DFT results

formula	space group	functional	remark	result
RbAuI2Br	C2/m, #12	r2SCAN+rVV10	-	unit cell volume 739.0 Å³; number of formula units Z 4; volume per atom 36.95 Å³
MoCo3Ni4	I4/mmm, #139	DFT (PBEsol)	-	unit cell volume (16 atoms) 174.3 Å³
SbOF3	P212121	DFT (r2SCAN)	-	volume of the unit cell 263.8 Å³; number of formula units Z 4
lead(IV) oxide (PbO2)	Pnnm, #58	MACE-MPA-0 (machine-learned potential)	doubtful	conventional cell volume (Z = 2) 89.20 Å³
Eu3N2Cl	P63/mmc	DFT (r2SCAN)	-	unit cell volume 232.8 Å³; number of formula units Z 2; volume per atom 19.40 Å³
CaRh2GaGe	P4/nmm, #129	DFT (PBEsol)	-	cell volume V 176.2 Å³; number of formula units Z 2; volume per atom 17.62 Å³
La2Ni4InGa	P-3m1, #164	DFT (r2SCAN)	-	volume of the conventional unit cell 153.4 Å³; number of formula units Z 1
MgNi2Ge	Cmcm, #63	DFT (r2SCAN)	-	unit-cell volume 216.6 Å³; number of atoms in the cell 16
MgZn3O4	Pm, #6	AM05	-	cell volume V 191.8 Å³; number of formula units Z 2
Mg8Zr	I4/mmm, #139	DFT (r2SCAN)	-	cell volume (18 atoms) 400.9 Å³; volume per atom 22.27 Å³
LaY2Ni2CuSi5S	Pmmn	DFT (r2SCAN)	-	unit cell volume 411.4 Å³; number of atoms in the cell 24; volume per atom 17.14 Å³
ZrNbGa	P63/mmc, #194	DFT (r2SCAN)	-	conventional cell volume (Z = 2) 109.9 Å³